Within PBE, PbSnSTe in Pmm2 is found to have a unit-cell volume (Z = 1) of 127.8 Å³ and a volume per atom of 31.95 Å³.
Within r2SCAN+D3(BJ), Zr2Pt3SSe9 in Cm is found to have a unit-cell volume of 677.5 Å³ and a number of formula units Z of 2.
RbAgZnBr4 in I-4 was studied in r2SCAN, where its unit-cell volume equals 537.7 Å³, its number of formula units Z equals 2 and its volume per atom equals 38.41 Å³.
Within HSE06, Hf3N4 in R-3m is found to have a unit-cell volume (hexagonal axes, Z = 3) of 251.7 Å³.
WMoIrPt in Pmmm was studied in LDA, where its unit-cell volume equals 58.55 Å³, its number of formula units Z equals 1 and its volume per atom equals 14.64 Å³.
SnGeSb4S8 in Cm was studied in PBE, where its unit-cell volume equals 737.6 Å³ and its number of formula units Z equals 2.
SiGe3O8 in P3m1 was studied in PBEsol, where its unit-cell volume equals 244.4 Å³ and its number of formula units Z equals 1.
Within r2SCAN, Rh3Cu2 in R-3m is found to have a unit-cell volume (hexagonal axes, 15 atoms) of 195.2 Å³.
Within PBEsol, Sn2SiS4 in Cm (remark: doubtful: it relaxed to a cell whose proportions differ from the given one's by over 8%) is found to have a unit-cell volume (Z = 2) of 357.3 Å³.
Within r2SCAN, EuMg3Ge3 in Cmcm is found to have a unit-cell volume (Z = 4) of 625.5 Å³ and a volume per atom of 22.34 Å³.
Within PBE, IrAl2 in P4/mmm is found to have a unit-cell volume of 51.73 Å³ and a number of formula units Z of 1.
Pb4Se3Te in P2/c was studied in MACE-MPA-0 (machine-learned potential), where its unit-cell volume equals 505.2 Å³ and its number of formula units Z equals 2.